First-principles data

Formula	Symmetry	Functional	Remark	Result
CaSc2HfTe6	No. 12	r2SCAN+rVV10	-	cell volume V 1257 Å³; number of atoms in the cell 40
FeCoNi6	Fm-3m	EAM (force field)	-	unit cell volume (Z = 4) 352.0 Å³; volume per atom 11.00 Å³
Pb2SbVO6	No. 25	MACE-MPA-0 (machine-learned potential)	-	unit cell volume 156.0 Å³; number of atoms in the cell 10
KTbSe4	No. 125	r2SCAN+rVV10	-	cell volume (12 atoms) 317.8 Å³; volume per atom 26.48 Å³
AgCuSn	No. 44	PET-OMat-S (machine-learned potential)	-	volume of the unit cell (6 atoms) 109.1 Å³; volume per atom 18.19 Å³
Lu2RhCoC2	No. 47	PET-OMat-S (machine-learned potential)	-	volume of the conventional unit cell (6 atoms) 89.39 Å³
Cs2SbCl6	No. 225	PBE	-	cell volume (36 atoms) 1247 Å³
CsAgMnCl4	No. 11	r2SCAN+U+rVV10	-	unit-cell volume 392.1 Å³; number of formula units Z 2; volume per atom 28.01 Å³
Cd2Sn2BiAs3	No. 5	PET-OMat-S+D3(BJ) (machine-learned potential)	-	volume of the unit cell 487.6 Å³; number of atoms in the cell 16
ferric iodide	No. 148	r2SCAN+rVV10	-	unit cell volume (hexagonal axes) 837.8 Å³; number of atoms in the cell 24; volume per atom 34.91 Å³
LiSn2P2	R-3m	rev-vdW-DF2	-	unit-cell volume (hexagonal axes, Z = 3) 328.6 Å³
Mg2ZnNiO4	P2/m	r2SCAN+U	-	cell volume V 74.88 Å³; number of atoms in the cell 8
Co3Ni2Si10	No. 12	LDA	-	cell volume V (Z = 2) 372.6 Å³
Mn3NiZnGa	No. 156	r2SCAN	-	unit-cell volume (6 atoms) 82.14 Å³
La4FeSb2Se10	No. 57	r2SCAN+D3	D3 may have made this false	cell volume 1712 Å³; number of atoms in the cell 68
La2TeSeHF	Imm2	r2SCAN	-	cell volume V 533.9 Å³; number of atoms in the cell 24